Computed values

Ni$_6$Pd$_2$N [#225] was studied in r²SCAN, where its volume of the unit cell equals 399.6 Å³ and its number of atoms in the cell equals 36.
Within r²SCAN, AuAsTe [#12] is found to have a unit cell volume of 296.5 Å³ and a number of formula units Z of 4.
MgZn$_2$O$_3$ [#11] was studied in SevenNet-0+D3(BJ) (machine-learned potential), where its volume of the unit cell equals 117.0 Å³, its number of formula units Z equals 2 and its volume per atom equals 9.749 Å³.
Within revPBE, LiBa$_4$Ga$_5$Se$_{12}$ [#114] is found to have a volume of the conventional unit cell (44 atoms) of 1311 Å³.
Within GAM, ScZr$_2$N$_3$ [#12] is found to have a cell volume V (12 atoms) of 144.8 Å³.
Within GGA-PBEsol, GeSi3O8 [Cmmm] is found to have a unit cell volume of 197.5 Å³ and a number of formula units Z of 2.
Within SevenNet-l3i5 (machine-learned potential), Pb$_5$GeS$_4$Se$_2$ [#12] is found to have a cell volume V (24 atoms) of 645.2 Å³.
Within r²SCAN, LaAlSe2 [Pmn21] is found to have a unit cell volume (8 atoms) of 196.3 Å³.
Within MACE-MPA-0 (machine-learned potential), AuRhGeS$_4$ [#74] is found to have a conventional cell volume of 540.7 Å³ and a number of atoms in the cell of 28.
Within HSE, ZrPdLi [#42] is found to have a unit cell volume (Z = 4) of 204.9 Å³.
Mg$_2$Zn$_4$S$_5$Se [#156] was studied in GGA-PBE, where its unit cell volume (Z = 1) equals 260.4 Å³.
Within GGA-PBE, ThCr2Si2-type BaPd$_2$As$_2$ [#139] is found to have a volume of the unit cell of 217.7 Å³ and a number of formula units Z of 2.
Within GGA-PBEsol, MoCoP [#129] is found to have a unit cell volume (6 atoms) of 71.58 Å³ and a volume per atom of 11.93 Å³.
Within MS2, PdGa [#221] is found to have a unit cell volume of 29.04 Å³ and a number of atoms in the cell of 2.
Within r2SCAN-L, CoPtAs [#129] is found to have a unit cell volume of 84.56 Å³ and a number of formula units Z of 2.
Within HSE, ordered Sr$_{0.5}$Ca$_{0.5}$O$_2$ [#122] is found to have a unit cell volume of 332.2 Å³ and a number of atoms in the cell of 24.